DFT results

- Ru6Cu2IrCo6 [Cm]: PET-OMat-S (machine-learned potential) (remark: not the ground state) volume of the unit cell (30 atoms) 377.1 Å³
- ZrGe₂N₄ [R3m]: PET-MAD-S 1.6 (machine-learned potential) volume of the unit cell (hexagonal axes) 473.3 Å³, number of formula units Z 6
- Si₃CGe₂ [I-4m2]: HSE06 volume of the unit cell (12 atoms) 204.6 Å³
- Cd₄Bi₂O [I4/mmm]: PBEsol volume of the unit cell (Z = 2) 325.4 Å³
- In₄NAs₂Sb [R3m]: r²SCAN volume of the unit cell (hexagonal axes, 24 atoms) 637.4 Å³, volume per atom 26.56 Å³
- Nb₁₀Mo [C2/m]: GFN1-xTB (tight binding) volume of the unit cell (Z = 2) 412.4 Å³, volume per atom 18.75 Å³
- GaHf3N2 [R3m]: r²SCAN volume of the unit cell (hexagonal axes) 256.3 Å³, number of formula units Z 3
- Fe₂Co₃Ni₃ [P-4m2]: EAM (force field) volume of the unit cell 89.42 Å³, number of formula units Z 1
- LaNdAl₂O₆ [I-42m]: r²SCAN volume of the unit cell 215.0 Å³, number of formula units Z 2
- hexagonal ReB2 [P63/mmc]: r2SCANh volume of the unit cell 54.06 Å³, number of formula units Z 2, volume per atom 9.010 Å³
- NbTiS₄ [Pmn2₁]: MACE-MPA-0 (machine-learned potential) (remark: doubtful: it relaxed to a cell whose proportions differ from the given one's by over 8%) volume of the unit cell (12 atoms) 240.8 Å³
- Zr₆Os₆FeGa₁₆ [Fm-3m]: PBE volume of the unit cell (Z = 4) 1917 Å³
- ZrCrRu₂ [P4/mmm]: PET-OMat-S (machine-learned potential) volume of the unit cell 61.87 Å³, number of atoms in the cell 4
- β-SnS [Cmcm]: vdW-DF-cx volume of the unit cell 186.6 Å³, number of formula units Z 4
- BaInGaH [P3m1]: r²SCAN volume of the unit cell 94.88 Å³, number of atoms in the cell 4, volume per atom 23.72 Å³
- AlCrO₃ [R3c]: PBE volume of the unit cell (hexagonal axes, 30 atoms) 280.9 Å³
- CdHgTe₂ [Pmn2₁]: PBEsol+D3 volume of the unit cell 269.0 Å³, number of formula units Z 2, volume per atom 33.62 Å³
- Co₅Ni₃ [Pn-3m]: r²SCAN volume of the unit cell (Z = 2) 173.8 Å³
- InAlAsBi [R3m]: SevenNet-l3i5 (machine-learned potential) volume of the unit cell (hexagonal axes, Z = 3) 383.0 Å³
- Pt₃AgCu₄ [Pmm2]: PBEsol volume of the unit cell (Z = 1) 108.2 Å³
- type-I clathrate K₄Si₂₃: BLYP volume of the unit cell (54 atoms) 1162 Å³
- Ni₂Co₈Pt [C2/m]: MACE-MPA-0 (machine-learned potential) volume of the unit cell 252.3 Å³, number of formula units Z 2
- SrPt₃Ga₂ [P6/mmm]: SCAN volume of the unit cell (6 atoms) 106.5 Å³
- Bi₂C₄₀(CO₃)₃ [P3]: r2SCAN+rVV10 volume of the unit cell (54 atoms) 523.8 Å³
- Sc2Sb [P4/nmm]: PET-OMAD-S (machine-learned potential) volume of the unit cell (6 atoms) 134.2 Å³
- PbSiGe₂ [P-4m2]: PBEsol volume of the unit cell 103.3 Å³, number of formula units Z 1, volume per atom 25.82 Å³
- NbMo₈ [I4/mmm]: r²SCAN volume of the unit cell 286.4 Å³, number of atoms in the cell 18, volume per atom 15.91 Å³
- MnFe₅Ge₃ [P-31m]: r²SCAN volume of the unit cell 226.3 Å³, number of atoms in the cell 18
- FePdCl₅ [C2/c]: r2SCAN+U+rVV10 volume of the unit cell 731.6 Å³, number of atoms in the cell 28
- Nb₁₆CuPt [Cmmm]: HSE06 volume of the unit cell 623.2 Å³, number of formula units Z 2
- Cs₂KGaF₆ [Fm-3m]: PBEsol volume of the unit cell 717.6 Å³, number of formula units Z 4
- Mg₅Zn [Amm2]: HSE06 volume of the unit cell (12 atoms) 255.6 Å³, volume per atom 21.30 Å³